DFT results

- Tl2FeO5 (C2/c): r2SCAN+U unit-cell volume (32 atoms) 400.6 Å³, volume per atom 12.52 Å³
- ZrSiO4 (P-421m): SevenNet-0 (machine-learned potential) cell volume 126.5 Å³, number of formula units Z 2
- antimony tetroxide (SbO2) (#13): r2SCAN+D3 unit cell volume (12 atoms) 155.5 Å³
- GaAlPSb (#24): LDA cell volume 380.3 Å³, number of formula units Z 4
- Ta2Ti2GeSi (P4mm): r2SCAN unit cell volume 94.91 Å³, number of formula units Z 1, volume per atom 15.82 Å³
- Ca4SnAs4 (#218): r2SCAN volume of the conventional unit cell 1956 Å³, number of formula units Z 8, volume per atom 27.17 Å³
- SrPdAs (#194): HSE06 unit cell volume 142.4 Å³, number of formula units Z 2
- Ag3Pt (#221): r2SCAN volume of the conventional unit cell (4 atoms) 66.68 Å³
- Sc2AgSn (Fm-3m): vdW-DF-cx conventional cell volume 331.1 Å³, number of atoms in the cell 16, volume per atom 20.69 Å³
- Cs2SrHgSb2 (Pmc21): r2SCAN+rVV10 conventional cell volume 442.2 Å³, number of atoms in the cell 12
- Al4Se3S (#156): PBE+D3(BJ) volume of the conventional unit cell (8 atoms) 189.9 Å³, volume per atom 23.74 Å³
- K2AlTlI6 (#146): PET-OMat-S (machine-learned potential) volume of the conventional unit cell (hexagonal axes, 30 atoms) 1337 Å³, volume per atom 44.56 Å³
- YCuAsP (#129): PET-OMAD-S (machine-learned potential) unit-cell volume 137.5 Å³, number of formula units Z 2
- GaAlNP (#156): PET-OMat-S (machine-learned potential) conventional cell volume (4 atoms) 63.70 Å³
- CaNi2Ge2 (#139): LDA cell volume V 155.7 Å³, number of atoms in the cell 10
- zincblende beryllium oxide: PET-OMat-S (machine-learned potential) cell volume V (Z = 4) 56.52 Å³
- Ge5SiP6 (#8): PET-OMAD-S+D3(BJ) (machine-learned potential) volume of the conventional unit cell 440.5 Å³, number of formula units Z 2
- Nb3W2Mo3 (Immm): r2SCAN unit-cell volume (Z = 2) 263.2 Å³, volume per atom 16.45 Å³
- Zn5SeS4 (#82): r2SCAN+rVV10 volume of the conventional unit cell 398.6 Å³, number of formula units Z 2
- orthorhombic silver indium sulfide: PBEsol cell volume V (Z = 4) 381.8 Å³
- K6YZr4Se10 (#160): r2SCAN+rVV10 unit cell volume (hexagonal axes) 1719 Å³, number of formula units Z 3, volume per atom 27.28 Å³
- HfZr3Ga4Sb4 (#107): r2SCAN+rVV10 unit cell volume 514.6 Å³, number of formula units Z 2
- UI2Cl (#63): r2SCAN+rVV10 unit cell volume 559.8 Å³, number of formula units Z 4
- K2NaAlSb2 (#72): PBE unit cell volume 799.4 Å³, number of atoms in the cell 24